First-principles data

[DFT (r2SCAN)] Tl-2212 (Tl2Ba2CaCu2O8): bulk modulus = 90 GPa [measured: bulk modulus 120 GPa (adiabatic)]
[r2SCAN with spin–orbit coupling] La5AgS8 (I-4, no. 82), holes: thermoelectric power (TEP) at 300 K with doping of 1e+18 per cubic centimetre = 621 μV/K, thermoelectric power (TEP) at 300 K with doping of 1e+19 per cubic centimetre = 423 μV/K, thermoelectric power (TEP) at 300 K with doping of 1e+20 per cubic centimetre = 227 μV/K, thermoelectric power (TEP) at 300 K with doping of 1e+21 per cubic centimetre = 55 μV/K
[SevenNet-l3i5 (machine-learned potential)] MnNi6In (P4/mmm, no. 123): GH = 66.42 GPa, VRH Young's modulus = 174.2 GPa, elastic stiffness constant C11 = 213.5 GPa, elastic stiffness constant C12 = 118.1 GPa, elastic stiffness constant C13 = 129.0 GPa, elastic stiffness constant C33 = 208.2 GPa
[optB88-vdW+U] BaFeCoP2 (I-4m2, no. 119): calculated bandgap = 0.00 eV
[r2SCAN+rVV10 with HSE06 band edges] fibrous red P (P-1, no. 2), point defect S_P, site 2i at 0.29 0.37 0.33, in the growth that favours it most: formation energy ΔEf with the Fermi level at the center of the bandgap = 0.81 eV
[DFT (r2SCAN)] Hf2TaNi (P4/mmm, no. 123): wavenumber of the lowest-lying optical phonon at the Brillouin zone centre (negative if imaginary) = 86.52 cm-1
[r2SCAN+rVV10 with HSE06 band edges] hexagonal CuAlO2(10-10) contacted by ZrRh3(100) (remark: this method failed a lab check: a barrier's change between two metals on one substrate): Schottky barrier height for electrons = 1.75 eV, Schottky barrier height for holes = 1.75 eV
[r2SCAN+rVV10] C15H15NO2 (P-1, no. 2): ratio of bulk modulus to shear modulus = 2.25, P-wave velocity VP = 3.87 km/s, transverse wave speed cT = 2.05 km/s, average sound velocity = 2.29 km/s, Debye temperature TD = 333 K, minimum lattice thermal conductivity = 1.1 W/mK
[DFT (r2SCAN)] Tl3AcOs2O9 (P-3m1, no. 164): average partial charge on thallium by Bader partitioning = 0.81 e, average partial charge on actinium by Bader partitioning = 2.29 e, average partial charge on osmium by Bader partitioning = 2.50 e, average partial charge on oxygen by Bader partitioning = -1.08 e
[HSE06+BSE] C6H7NO3 (P21/m): lowest direct exciton binding energy = 2.554 eV
[HSE06 with spin–orbit coupling] junction between AlGaP (68.75% Al) and InAlP (25% In), (001) orientation, at the in-plane lattice constant of Al0.6875Ga0.3125P: CBM of In0.25Al0.75P relative to Al0.6875Ga0.3125P = -0.095 eV, VBM of Al0.6875Ga0.3125P relative to In0.25Al0.75P = -0.091 eV, calculated Eg(Al0.6875Ga0.3125P) = 2.237 eV, calculated Eg(In0.25Al0.75P) = 2.051 eV
[DFT (r2SCAN)] La3RhCu2In3 (P-62m, no. 189): enthalpy of formation = -0.55 eV atom⁻¹
[DFT (r2SCAN)] NaSiBO4 (P63, no. 173): avg. Bader vol. (Na) = 8.2 Å³, avg. Bader vol. (Si) = 2.7 Å³, avg. Bader vol. (B) = 1.1 Å³, avg. Bader vol. (O) = 14.9 Å³
[DFT (r2SCAN)] Ra2PaAmO6 (Fm-3m): Am spin moment magnitude (with SOC) = 5.15 μB
[DFT (PBEsol)] Nb8Co (I4/mmm, no. 139): bulk modulus = 192 GPa
[hybrid DFT (HSE06)] Tl2Pt2O7 (Fd-3m, no. 227): calculated bandgap = 1.93 eV
[DFT (r2SCAN)] Y2Pd3PtAl2 (P3m1, no. 156): Fermi-level DOS projected onto Y 4d orbitals (per eV per Y atom) = 0.67, Fermi-level DOS projected onto Pd 4d orbitals (per eV per Pd atom) = 0.14, Fermi-level DOS projected onto Pt 5d orbitals (per eV per Pt atom) = 0.17, Fermi-level DOS projected onto Al 3p orbitals (per eV per Al atom) = 0.71
[r2SCAN+rVV10] RaIrCl6 (C2/c, no. 15): enthalpy of formation = -1.56 eV atom⁻¹
[r2SCAN+U] FeTaNbO6 (P42nm, no. 102): E_hull = 12 meV per atom, mass per unit volume = 6.75 g/cc, ΔEf with SOC = -2.779 eV atom⁻¹
[r2SCAN+U] Pr2NiO4 (P42/ncm): avg. Bader vol. (Pr) = 17.1 Å³, avg. Bader vol. (Ni) = 8.0 Å³, avg. Bader vol. (O) = 12.9 Å³
[r2SCAN+U] mozartite CaMnSiO4(OH): effective valence band density of states (300 K) = 2.7e+19 cm⁻³, separation of the two highest valence bands in the VBM spin channel = 0.36 eV, magnitude of the VBM offset between spin channels = 1.88 eV
[r2SCAN with HSE06 band edges] Ba2ZnF6 (I4/mmm, no. 139), point defect S_F, site 4c at 0 0.5 0 (remark: further charges may be stable): (+2/+1) thermodynamic transition level above the valence band edge = 0.97 eV, (+2/+1) thermodynamic transition level below the conduction band edge = 6.36 eV, (+1/0) thermodynamic transition level above the valence band edge = 2.12 eV, (+1/0) thermodynamic transition level below the conduction band edge = 5.21 eV, (0/-1) thermodynamic transition level above the valence band edge = 2.55 eV, (0/-1) thermodynamic transition level below the conduction band edge = 4.78 eV
[DFT (PBEsol)] Ca2Au3Ga (Cm, no. 8): wavenumber of the lowest-lying optical phonon at the Brillouin zone centre (negative if imaginary) = 56.19 cm-1, λe-ph = 0.465, average distance an electron travels between collisions at 300 K = 6.279 nm
[r2SCAN+U] Sr2FeHfO6 (Fm-3m, no. 225): V/N = 12.6 Å^3/atom